DFT results

| crystal | space group | functional | result | experiment |
|---|---|---|---|---|
| MnSi2 | I4/mmm | r2SCAN meta-GGA | shear modulus 140 GPa; Young's modulus 331 GPa; Poisson ratio 0.18; density 5.29 g/cm³; hydrostatic bulk modulus 172 GPa; universal anisotropy index 0.93 | MnSi2 (phase not stated): density 5.24 g/cm³ (286 K) |
| CH3NdO7S | P43 | r2SCAN+rVV10 | shear modulus 26.9 GPa; Young's modulus 67.5 GPa; Poisson ratio 0.26; density 3.68 g/cm³; hydrostatic bulk modulus 45.5 GPa; universal anisotropy index 1.2 | - |
| ThP2S6 | P42/m | r2SCAN+rVV10 | shear modulus 11.6 GPa; Young's modulus 30.0 GPa; Poisson ratio 0.29; density 3.43 g/cm³; hydrostatic bulk modulus 20.9 GPa; universal anisotropy index 3.1 | - |
| Rb12BaSn5I12 (rubidium barium tin iodide) | P3m1, trigonal | r2SCAN meta-GGA | shear modulus 7 GPa; Young's modulus 17 GPa | - |
| ordered Hf0.5Ti0.5Al | P4/mmm, tetragonal | r2SCAN meta-GGA | shear modulus 73.3 GPa; Young's modulus 182 GPa; Poisson ratio 0.24; density 6.70 g/cm³; hydrostatic bulk modulus 118 GPa; universal anisotropy index 0.83 | - |
| Dy2InGe2 (dysprosium indium germanide) | P4/mbm, tetragonal | r2SCAN meta-GGA | shear modulus 36.2 GPa; Young's modulus 93.8 GPa; Poisson ratio 0.29; density 8.63 g/cm³; hydrostatic bulk modulus 75.0 GPa; universal anisotropy index 0.81 | - |
| Er11Ga2Si10 (erbium gallium silicide) | Immm, orthorhombic | r2SCAN+rVV10 | shear modulus 72 GPa; Young's modulus 174 GPa | - |
| CaAu2In2 intermetallic | P2_1/m, monoclinic | r2SCAN meta-GGA | shear modulus 22.1 GPa; Young's modulus 59.2 GPa; Poisson ratio 0.34; density 9.38 g/cm³; hydrostatic bulk modulus 57.7 GPa; universal anisotropy index 1.1 | - |
| C8H12O8Si | P-421c | r2SCAN+rVV10 | shear modulus 5.8 GPa; Young's modulus 15.1 GPa; Poisson ratio 0.30; density 1.60 g/cm³; hydrostatic bulk modulus 12.3 GPa; universal anisotropy index 2.9 | - |
| ThPS | P4/nmm | r2SCAN meta-GGA | shear modulus 51.2 GPa; Young's modulus 132 GPa; Poisson ratio 0.29; density 7.55 g/cm³; hydrostatic bulk modulus 104 GPa; universal anisotropy index 0.03 | - |
| W3Al8 intermetallic | C2/m, monoclinic | r2SCAN meta-GGA | shear modulus 121 GPa; Young's modulus 290 GPa; Poisson ratio 0.20; density 7.77 g/cm³; hydrostatic bulk modulus 163 GPa; universal anisotropy index 0.26 | - |
| Al31 F1 Mn1 O47 | P1, triclinic | r2SCAN meta-GGA | shear modulus 154 GPa; Young's modulus 382 GPa | - |